Within DFT (r2SCAN), Sr7Ir4O15 (P2_1, monoclinic) is found to have an E(VB) − E(VB−1) of 0.00 eV. Ca2HfTaP4 (P2/m, monoclinic) was studied in DFT (r2SCAN), where its ΔE_f equals -1.25 eV/atom. Within hybrid DFT (HSE06), the O 1s level in BaPdCr2O8 (P-3, trigonal) is found to have a BE relative to the VBM of 527.70 eV. Ba4PbBi5 (C2/m, monoclinic) (spin-orbit: if heavy) was studied in Eliashberg theory (on r2SCAN's linear response, with PBEsol's spin-orbit correction), where its clean-limit coherence length (r2SCAN, with any SOC correction) equals 52 nm, its relative width of the superconducting gap distribution on the Fermi surface in r2SCAN, with any spin-orbit coupling correction equals 50 % and its λ_ep⟨(ħω)²⟩ in r²SCAN, including any correction for spin–orbit coupling equals 42 meV². Substitutional B paired with substitutional C in c-Si was studied in hybrid DFT (HSE06), where its M_tot (q = -1) equals 0 Bohr magnetons. Cs2NpBr6 (Fm-3m, cubic) was studied in r2SCAN+U, where its ρ equals 4.65 g/cm3. Within r2SCAN+rVV10, amorphous 47.1TiO2·32.5ZnO·15.7BaO·4.7Ta2O5 (remark: a learned potential made the glass; this method failed its lab check; its conductivities tend to be low) is found to have a 100 K thermal conductivity by the Allen-Feldman (AF) method of 0.393 W/m-K, a 150 K thermal conductivity by the Allen-Feldman (AF) method of 0.539 W/m-K, a 200 K thermal conductivity by the Allen-Feldman (AF) method of 0.645 W/m-K, a 250 K thermal conductivity by the Allen-Feldman (AF) method of 0.721 W/m-K, a 400 K thermal conductivity by the Allen-Feldman (AF) method of 0.845 W/m-K and a 500 K thermal conductivity by the Allen-Feldman (AF) method of 0.884 W/m-K. Within DFT (r2SCAN), Mg2HfFeRh4 (P4/mmm, tetragonal) is found to have a mean Mg Bader volume of 5.0 Å3, a mean Hf Bader volume of 12.7 Å3, a mean Fe Bader volume of 11.5 Å3 and a mean Rh Bader volume of 21.1 Å3. EuCo2P2 (I4/mmm, tetragonal) was studied in DFT (r2SCAN) (remark: doubtful: it relaxed to a cell whose proportions differ from the given one's by over 8%), where its lowest zone-center optical phonon frequency (negative if imaginary) equals 106.4 cm⁻¹. CaGeN2(110) with a Nb(100) overlayer was studied in r2SCAN+rVV10 (remark: this method failed a lab check: work of separation), where its W_sep equals 2.81 J/m2. ThOSe(001) with a SmRh(100) overlayer was studied in r2SCAN+rVV10, where its shortest nearest-neighbor distance across the interface equals 2.36 angstrom and its interface dipole (ID) equals -0.78 eV. Within DFT (r2SCAN), Cu2Cr3NbS8 (C2, monoclinic) is found to have a mean Cu Bader volume of 13.5 Å3, a mean Cr Bader volume of 9.7 Å3, a mean Nb Bader volume of 11.9 Å3 and a mean S Bader volume of 22.2 Å3. Al on Ge's site in Ge3Si13 (P1) (site 1a at 0.5 0.82 0.06) was studied in hybrid DFT (HSE06), where its (0/1-) level relative to the valence band maximum equals 0.03 eV and its (0/1-) level's depth below the conduction band minimum equals 1.07 eV. NdCuGa3 (I4mm, tetragonal) was studied in DFT (r2SCAN), where its mean Nd Bader volume equals 20.4 Å3, its mean Cu Bader volume equals 16.3 Å3 and its mean Ga Bader volume equals 18.3 Å3. C45H27EuO6 (P1) was studied in r2SCAN+rVV10, where its calculated E_CBM − E_VBM in the gapped spin channel equals 1.94 eV. Within r2SCAN+rVV10, HfTiBi4 (I422) is found to have a L* of 81, a CIE 1976 a* coordinate of 0.00, a CIELAB b* of 0.00 and a C* (CIELAB color) of 0.00. Within DFT (r2SCAN), YIn3N4 (Pm-3m, cubic) is found to have a v_L (polycrystal) of 6.465 km s⁻¹, a transverse sound velocity v_t of the polycrystalline aggregate of 3.773 km s⁻¹ and a θ_D^el of 526.5 K. Within r2SCAN+rVV10 shifted to the HSE06 gap, Nb(PF6)F4 (P-1, triclinic) is found to have a refractive index extrapolated to infinite wavelength of 1.48, an optical dielectric constant of 2.20, a refractive index at 589 nm of 1.49, a long-wavelength refractive-index anisotropy of 0.037, a refractive-index anisotropy at 589 nm of 0.039 and an Abbe number V_d of 69. Mn on Zn's site in AgZnPO4 (P21/c) was studied in r2SCAN with HSE06 band edges (remark: further charges may be stable), where its ZPL (e⁻ capture at q = +1) equals 2.64 eV, its structural relaxation energy after a defect of charge +1 captures an electron equals 1.04 eV, its average phonon energy ⟨ħω⟩ for electron trapping at a defect of charge +1 equals 82 meV, its peak emission energy E_em for electron capture at charge +1 (if radiative) equals 1.60 eV and its PL FWHM (300 K, electron capture, initial charge +1) equals 0.72 eV. TaPt (P4/mmm, tetragonal) was studied in r2SCAN+SOC, where its density of electronic states g(E) within roughly 0.4 eV on either side of the Fermi level equals 0.532 states/eV per atom. Cr13Sn3 (Pm-3m, cubic) was studied in PET-OMat-S (machine-learned potential), where its lowest zone-center optical phonon frequency (negative if imaginary) equals 95.48 cm⁻¹. LaZnTl (P6_3/mmc, hexagonal) was studied in DFT (r2SCAN), where its modulus of volume elasticity equals 57 GPa. Within r2SCAN+rVV10 shifted to the HSE06 gap, RbK3Ag2Sb2 (Pm, monoclinic) is found to have a calculated absorption edge offset above E_g of 0.50 eV, a photon energy at which the direct absorption coefficient reaches 10 μm⁻¹ of 2.37 eV, an α_direct at λ = 589 nm of 0.56 per μm and an ideal solar conversion efficiency of a 0.5 micron thick PV cell without phonon-assisted absorption of 16.3 %. Within DFT (r2SCAN), Sc2SeO6 (P321, trigonal) is found to have a mean force-constant self-term for Sc of 244 N/m, a mean force-constant self-term for Se of 664 N/m and a mean force-constant self-term for O of 240 N/m. Within DFT (r2SCAN), MgHgZn2S4 (I-42m, tetragonal) is found to have a Fröhlich polaron constant α of conduction electrons of 0.777, a binding energy of the electron polaron of 26 meV, a polaronic electron mass of 0.24 m₀, a Fröhlich polaron coupling constant for holes of 1.53, a polaron binding energy E_p (holes) of 51 meV and a hole-polaron mass m_pol of 1.0 m₀. Within HSE06 + spin-orbit coupling, eta-Ta2N3 (Pnma) is found to have a Seebeck coefficient S of the undoped material at 300 K of 6 μV/K, a Seebeck coefficient S of the undoped material at 600 K of 11 μV/K and a Seebeck coefficient S of the undoped material at 900 K of 16 μV/K. Within r2SCAN+rVV10, Rb2K2ZnSb2 (R-3m, rhombohedral) is found to have an electron effective mass m* of 0.26 m₀. Mg2Pb (Fm-3m) was studied in r2SCAN + spin-orbit coupling (remark: The undoped crystal's own electrons and holes change the coefficient by 10 μV/K or more up to 10²⁰ per cm³ at 300 K, up to 10²⁰ at 600 K and up to 10²⁰ at 900 K, and the second set's often at heavier doping and lower temperature too. Those values, of which some even have their sign reversed, hang on the overlap, and on giving electrons and holes the same relaxation time. r2SCAN can close a real gap. HSE06 gives these bands no gap), where its σ/τ (undoped, 300 K) equals 16 ×10¹⁸ per Ω m s, its σ/τ (undoped, 600 K) equals 22 ×10¹⁸ per Ω m s and its σ/τ (undoped, 900 K) equals 29 ×10¹⁸ per Ω m s. K3Y2NpS6 (C2/m, monoclinic) was studied in r2SCAN+rVV10, where its energy offset ΔE to the next same-spin valence band equals 0.01 eV. Within DFT (r2SCAN), Na3CrH6 (C2/m, monoclinic) (-1.5% biaxial strain parallel to (001), zero out-of-plane strain) is found to have an electron effective mass m* of 0.82 m₀. Within r2SCAN with HSE06 band edges, C on N's site in CdGeN2 (I-42d) is found to have an unpaired electron count at charge +3 of 0.00, an unpaired electron count at charge +2 of 1, an unpaired electron count at charge +1 of 0.00, an unpaired electron count at charge 0 of 1 and an unpaired electron count at charge -1 of 0.00. EuGe2-type BaSi2 was studied in DFT (r2SCAN), where its ρ_0λ within the basal plane equals 26.37 10⁻¹⁶ Ω m² and its c-axis resistivity scaling figure of merit (ρ_0λ) equals 34.24 10⁻¹⁶ Ω m².